According to r2SCAN, Mg3Rh3Ga2B (space group P-62m) has a size of the B NMR quadrupolar coupling C_Q of 0.506 MHz and a B NQR frequency ν_NQR (highest line) of 0.253 MHz.